{"compound": "LaInO3(100) (Pnma)/PbTe(110) (Fm-3m) junction", "method": "r2SCAN+rVV10", "interfacial work of separation [J m-2]": 0.652, "closest atomic contact across the interface [Å]": 2.39, "interface dipole [eV]": -0.427}
{"compound": "(123) AlAg2BO4 surface", "space_group": "I-4, no. 82", "system": "terminated by O (out of AgO) over O, BO, Al and Ag, from the bulk band edges", "method": "r²SCAN", "surface ionisation energy [eV]": 6.52}
{"compound": "Ca4PrO10B3", "space_group": "Cm, no. 8", "method": "r²SCAN", "energy offset of the second conduction band from the first [eV]": 0.23, "hole mass [m₀]": 2.8, "hole DOS effective mass [m₀]": 2.8, "effective density of states for holes at T = 300 K [per cm³]": 1.2e+20}
{"compound": "CsRbTiO3", "space_group": "C2/c", "method": "r²SCAN", "Rb NQCC (absolute value) [MHz]": 21.8, "highest Rb NQR frequency [MHz]": 11.6, "zz component of the Ti electric-field-gradient tensor in its principal axis system [×10²¹ V/m²]": 3.21, "EFG asymmetry (Ti)": 0.21, "Ti NQCC (absolute value) [MHz]": 19.2, "highest Ti NQR frequency [MHz]": 4.09}